DFT (r2SCAN) predicts that AuCs3Sb2Sn2 [Cmm2] has a theoretical density of 4.42 g/cm^3, a decomposition energy (negative if stable) of 174 meV/atom and a cohesive energy of 2.46 eV per atom. DFT (r2SCAN) gives Nb3In [Pm-3n] a theoretical density of 8.75 g/cm^3, a cohesive energy of 5.48 eV per atom and a density of states at the Fermi level of 1.62 per eV per atom. DFT (r2SCAN) predicts that F6HfZn [P42/m] has a theoretical density of 6.70 g/cm^3, a decomposition energy (negative if stable) of 35 meV/atom and a cohesive energy of 5.12 eV per atom. r2SCAN+rVV10 gives Cu2KNbSe4 [Ama2] a theoretical density of 4.72 g/cm^3, a decomposition energy (negative if stable) of -3 meV/atom and a cohesive energy of 4.18 eV per atom. DFT (r2SCAN) predicts that B2Rh5Y2 [R-3m] (non-spin-polarized) has a theoretical density of 8.95 g/cm^3, a cohesive energy of 6.11 eV per atom and a density of states at the Fermi level of 0.39 per eV per atom. r2SCAN+rVV10 gives dibarium ferrite [C2/c] a theoretical density of 6.05 g/cm^3 and a cohesive energy of 5.55 eV per atom. DFT (r2SCAN) gives Co2InMn [Fm-3m] a theoretical density of 8.67 g/cm^3, a cohesive energy of 3.74 eV per atom and a density of states at the Fermi level of 0.41 per eV per atom. r2SCAN+rVV10 predicts that Cs2CuInCl6 [Fm-3m] has a theoretical density of 4.18 g/cm^3, a decomposition energy (negative if stable) of 16 meV/atom and a cohesive energy of 3.34 eV per atom. DFT-PBEsol predicts that dichromium boride [I4/mcm] has a theoretical density of 6.970 g/cm^3, an average nearest-neighbor distance of 2.154 Å, an a-axis length of 5.083 Å, a c-axis length of 4.234 Å and a ⟨dNN⟩ (Cr site, 15-fold coordination) of 2.500 Å. Measurements on it find a density of 6.53 g/cm³ (CuAl2 type, theoretical (X-ray) density) and a = 5.18, c = 4.316 Å (CuAl2 type). r2SCAN+rVV10 predicts that tetragonal barium metatitanate [P4mm] has a theoretical density of 6.05 g/cm^3, a decomposition energy (negative if stable) of -47 meV/atom and a cohesive energy of 6.63 eV per atom. When it is measured, the density is 5.9 g/cm³ (single crystal, given as specific gravity). DFT (r2SCAN) gives CdO9Sr3Zn5 [Cc] a theoretical density of 5.33 g/cm^3, a decomposition energy (negative if stable) of 37 meV/atom and a cohesive energy of 4.20 eV per atom. DFT (r2SCAN) predicts that MgGeF6 [R-3] has a theoretical density of 3.69 g/cm^3, a decomposition energy (negative if stable) of -120 meV/atom and a cohesive energy of 4.50 eV per atom. DFT (r2SCAN) predicts that Fe2O7Rb8 [P21/c] has a theoretical density of 4.13 g/cm^3, a decomposition energy (negative if stable) of -2 meV/atom and a cohesive energy of 3.57 eV per atom. DFT-PBE gives AsIrSr [P213] a theoretical density of 8.25 g/cm^3, a decomposition energy (negative if stable) of -32 meV/atom, a cohesive energy of 4.73 eV per atom and a density of states at the Fermi level of 0.22 per eV per atom. DFT-PBEsol gives H2LiPd2 [I4/mmm] a theoretical density of 7.79 g/cm^3 and a density of states at the Fermi level of 0.18 per eV per atom. DFT-PBE predicts that P2Ru2Sr [I4/mmm] has a theoretical density of 6.28 g/cm^3, a decomposition energy (negative if stable) of -252 meV/atom, a cohesive energy of 5.35 eV per atom and a density of states at the Fermi level of 0.33 per eV per atom.